* rhombohedral Al2Ga3As4Sb (space group R3m, #160): DFT-PBEsol volume of the unit cell (hexagonal axes, 30 atoms) 716.2 Å³, volume per atom 23.88 Å³
* hexagonal lanthanum palladium silicide (LaPdSi) (space group P63/mmc, #194): DFT-PBE unit cell volume 135.8 Å³, number of formula units Z 2, volume per atom 22.63 Å³
* cubic iron arsenide (Fe3As) (space group Pm-3m, #221): DFT-PBEsol unit-cell volume (4 atoms) 46.52 Å³
* In2GaSb3 (space group C2/m): DFT-HSE06 cell volume 318.3 Å³, number of atoms in the cell 12, volume per atom 26.53 Å³
* tetragonal barium tantalum oxide (Ba2TaO4) (space group I4/mmm, #139): DFT-HSE06 volume of the conventional unit cell (Z = 2) 222.4 Å³
* hexagonal intermetallic AgZrPd2 (space group P63/mmc, #194): DFT-PBEsol cell volume (Z = 2) 139.8 Å³
* trigonal V3TiC2As2 (space group P3m1, #156): DFT-r2SCAN cell volume V 96.88 Å³, number of formula units Z 1
* CsAu2F7 (space group P1): DFT-r2SCAN unit cell volume 191.6 Å³, number of atoms in the cell 10
* orthorhombic hafnium iron nitride (Hf3FeN) (space group Cmcm, #63): DFT-r2SCAN unit cell volume (Z = 4) 310.6 Å³
* orthorhombic PdNa2F3Br (space group Amm2, #38): OFR2 unit cell volume (14 atoms) 225.2 Å³
* half-Heusler NaZnSb (space group F-43m): TPSSh cell volume (Z = 4) 276.9 Å³
* Sm3Rh2Ge3 (space group Cmcm): DFT-r2SCAN volume of the conventional unit cell 670.1 Å³, number of atoms in the cell 32, volume per atom 20.94 Å³